Calculations on tetragonal LaNiSb2 [I4/mmm, tetragonal] with r2SCAN yield an E_above_hull of 54 meV/atom, a cohesive energy of the solid of 4.26 eV atom⁻¹, a density of states at the Fermi level of 0.66 per eV per atom, a γ_bare of 6.24 mJ/(mol K²), a density ρ of 7.43 g/cc and a DFT+SOC formation energy of -0.841 eV atom⁻¹.
Calculations on tetragonal Ta3W2Mo [P4/mmm, tetragonal] with r2SCAN yield an E_above_hull of 9 meV/atom, a cohesive energy of the solid of 7.71 eV atom⁻¹, a density of states at the Fermi level of 0.72 per eV per atom, a γ_bare of 10.14 mJ/(mol K²), a density ρ of 16.64 g/cc and a DFT+SOC formation energy of -0.135 eV atom⁻¹.
Calculations on CaNiSiN [P4/nmm] with r2SCAN yield an E_above_hull of 4 meV/atom, a cohesive energy of the solid of 5.06 eV atom⁻¹, a density of states at the Fermi level of 0.23 per eV per atom, a γ_bare of 2.12 mJ/(mol K²) and a density ρ of 4.20 g/cc.
With r2SCAN, we obtain for monoclinic Rh2PdPt6 [C2/m, monoclinic] an E_above_hull of 54 meV/atom, a cohesive energy of the solid of 5.43 eV atom⁻¹, a density of states at the Fermi level of 1.01 per eV per atom, a γ_bare of 21.33 mJ/(mol K²), a density ρ of 18.1 g/cc and a DFT+SOC formation energy of 0.024 eV atom⁻¹.
With r2SCAN, we obtain for Cu2PdGeSe4 [I-42m] an E_above_hull of 93 meV/atom, a cohesive energy of the solid of 3.48 eV atom⁻¹, a density of states at the Fermi level of 0.58 per eV per atom, a γ_bare of 10.96 mJ/(mol K²) and a density ρ of 5.94 g/cc.
Calculations on Zr2SiP3 [P-4m2] with r2SCAN yield an E_above_hull of 105 meV/atom, a cohesive energy of the solid of 5.36 eV atom⁻¹, a density of states at the Fermi level of 0.27 per eV per atom, a γ_bare of 3.78 mJ/(mol K²) and a density ρ of 4.97 g/cc.
With r²SCAN+rVV10, we obtain for trigonal HgTlPbAs [P3m1, trigonal] an E_above_hull of 103 meV/atom, a cohesive energy of the solid of 2.27 eV atom⁻¹, a density of states at the Fermi level of 0.37 per eV per atom, a γ_bare of 3.52 mJ/(mol K²), a density ρ of 8.94 g/cc and a DFT+SOC formation energy of 0.081 eV atom⁻¹.
With r2SCAN, we obtain for Mg2InSn2 [P4/mbm] an E_above_hull of 88 meV/atom, a cohesive energy of the solid of 2.54 eV atom⁻¹, a density of states at the Fermi level of 0.28 per eV per atom, a γ_bare of 3.30 mJ/(mol K²), a density ρ of 5.36 g/cc and a DFT+SOC formation energy of -0.068 eV atom⁻¹.
With r2SCAN, we obtain for hexagonal Sc10Sn3Te3 [P-62m, hexagonal] an E_above_hull of 36 meV/atom, a cohesive energy of the solid of 4.41 eV atom⁻¹, a density of states at the Fermi level of 0.52 per eV per atom, a γ_bare of 19.7 mJ/(mol K²), a density ρ of 5.35 g/cc and a DFT+SOC formation energy of -0.854 eV atom⁻¹.
With r2SCAN, we obtain for orthorhombic VAlGe [Fdd2, orthorhombic] an E_above_hull of 45 meV/atom, a cohesive energy of the solid of 4.30 eV atom⁻¹, a density of states at the Fermi level of 0.29 per eV per atom, a γ_bare of 2.04 mJ/(mol K²) and a density ρ of 5.74 g/cc.
Calculations on rhombohedral Ca2Ir3Si [R-3m, rhombohedral] with r2SCAN yield an E_above_hull of 59 meV/atom, a cohesive energy of the solid of 5.73 eV atom⁻¹, a density of states at the Fermi level of 0.56 per eV per atom, a γ_bare of 7.92 mJ/(mol K²), a density ρ of 11.02 g/cc and a DFT+SOC formation energy of -0.679 eV atom⁻¹.
Calculations on La12Co5Ru [C2/m] with r²SCAN+rVV10 yield an E_above_hull of 125 meV/atom, a cohesive energy of the solid of 4.55 eV atom⁻¹, a density of states at the Fermi level of 1.01 per eV per atom, a γ_bare of 42.8 mJ/(mol K²) and a density ρ of 6.36 g/cc.